formula & symmetry & system & theory & median phonon MFP for thermal transport [nm] & κ-weighted median phonon speed [km s⁻¹] & median phonon lifetime (heat-carrying modes) [ps] \\
\hline
Ba2Zr3O8 & C2/m & T = 300 K & r²SCAN & 45 & 2.7 & 15 \\